Computed values

Within WC, IrSb (P63/mmc) is found to have a calculated electronic band gap of 0.00 eV.